{"compound": "MgTiIrAl", "space_group": "F-43m", "system": "Al vacancy", "method": "DD-RSH-CAM", "(0/-1) acceptor level above the valence band [eV]": 0.01, "(0/-1) acceptor level below the conduction band [eV]": 1.43, "(-1/-2) double acceptor level above the valence band [eV]": 0.04, "(-1/-2) double acceptor level below the conduction band [eV]": 1.40, "(-2/-3) triple acceptor level above the valence band [eV]": 0.10, "(-2/-3) triple acceptor level below the conduction band [eV]": 1.35}